PBEsol run on Sc8As4Se3 (C2/m, #12) finished: unit-cell volume = 618.0 Å³, number of formula units Z = 2
r2SCAN+rVV10 run on hexagonal trinickel nitride finished: unit-cell volume = 76.00 Å³, number of atoms in the cell = 8, volume per atom = 9.500 Å³
EAM (force field) run on Co2FeMg (Fm-3m) finished: unit-cell volume = 225.4 Å³, number of formula units Z = 4, volume per atom = 14.08 Å³
PBE run on bismuth monophosphide (BiP) (P-6m2, #187) finished: unit-cell volume = 51.27 Å³, number of formula units Z = 1
r2SCAN run on hafnium titanate (HfTiO4) (P2/c, #13) finished: unit-cell volume (12 atoms) = 152.4 Å³
r2SCAN+rVV10 run on Y3Pd2Ag3 (Cmcm) finished: unit-cell volume = 682.2 Å³, number of formula units Z = 4, volume per atom = 21.32 Å³
r2SCAN run on Nb4Mo10P7S14 (P321) finished: unit-cell volume = 1271 Å³, number of formula units Z = 2
SG4 run on intermetallic AgAu4AlSn2 (Pmm2, #25) finished: unit-cell volume = 148.3 Å³, number of formula units Z = 1, volume per atom = 18.53 Å³
PBE+D3(BJ) run on cadmium(II) telluride (CdTe) finished: unit-cell volume = 279.0 Å³, number of formula units Z = 4, volume per atom = 34.87 Å³
r2SCAN run on CuV2O6 (P-1) finished: unit-cell volume (Z = 1) = 110.4 Å³
PBE+D3(BJ) run on WSTe (R3m, #160) finished: unit-cell volume (hexagonal axes) = 183.1 Å³, number of formula units Z = 3, volume per atom = 20.35 Å³
HSE06 run on diplatinum silicide (Pt2Si) (I4/mmm, #139) finished: unit-cell volume (Z = 2) = 91.98 Å³
r2SCAN run on manganese thorium oxide Mn7ThO12 (P1, #1) finished: unit-cell volume = 216.2 Å³, number of formula units Z = 1
PET-OMat-S (machine-learned potential) run on Cs2TiBr4I2 (Immm) finished: unit-cell volume (Z = 2) = 737.4 Å³
r2SCAN run on ScW (R-3m) finished: unit-cell volume (hexagonal axes) = 1163 Å³, number of formula units Z = 30
HSE06 run on Cd2Mg2SeS3 (C2) finished: unit-cell volume = 397.9 Å³, number of formula units Z = 2
r2SCAN+U+rVV10 run on CoWO3(SeO4) (Pmn21) finished: unit-cell volume = 1014 Å³, number of atoms in the cell = 80, volume per atom = 12.67 Å³
SevenNet-l3i5 (machine-learned potential) run on rubidium palladium platinum oxide Rb2PdPtO4 (Amm2, #38) finished: unit-cell volume (16 atoms) = 367.8 Å³, volume per atom = 22.99 Å³
PBEsol run on In2GaN2As (Imm2, #44) finished: unit-cell volume (Z = 2) = 208.9 Å³, volume per atom = 17.41 Å³
r2SCAN+rVV10 run on indium monophosphide (InP) finished: unit-cell volume (8 atoms) = 204.0 Å³
r2SCAN run on Y4FeTe (Pnma) finished: unit-cell volume (24 atoms) = 647.0 Å³
r2SCAN run on CsLiCdP2O7 (Pmc2_1, #26) finished: unit-cell volume = 719.0 Å³, number of atoms in the cell = 48, volume per atom = 14.98 Å³
r2SCAN run on intermetallic ZrPd12Al3 (P4/mmm, #123) finished: unit-cell volume = 238.2 Å³, number of atoms in the cell = 16
PBEsol run on TaSbSe5 (I4mm, #107) finished: unit-cell volume = 625.5 Å³, number of formula units Z = 2